r2SCAN predicts that CuSnCl<sub>3</sub> (#6) has a volume of the unit cell (Z = 1) of 137.3 Å³.
r2SCAN predicts that cubic perovskite KVF<sub>3</sub> (remark: not the ground state) has a volume of the unit cell of 70.50 Å³ and a number of atoms in the cell of 5.
r2SCAN gives Ca<sub>2</sub>La<sub>7</sub> (#162) a volume of the unit cell of 359.6 Å³, a number of formula units Z of 1 and a volume per atom of 39.95 Å³.
r2SCAN gives ZrV<sub>2</sub>Ru<sub>5</sub>Ge<sub>2</sub> (#166) a volume of the unit cell (hexagonal axes) of 423.6 Å³, a number of atoms in the cell of 30 and a volume per atom of 14.12 Å³.
r2SCAN+U predicts that ScCrTaO<sub>6</sub> (#102) has a volume of the unit cell (18 atoms) of 198.4 Å³.
PBEsol gives Sn<sub>3</sub>SiO<sub>8</sub> (#71) a volume of the unit cell of 265.9 Å³ and a number of atoms in the cell of 24.
RPBE gives NZP-type RbTi<sub>2</sub>(PO<sub>4</sub>)<sub>3</sub> a volume of the unit cell (hexagonal axes) of 1507 Å³ and a number of atoms in the cell of 108.
r2SCAN predicts that CaAuGa<sub>3</sub> (#107) has a volume of the unit cell (10 atoms) of 197.8 Å³.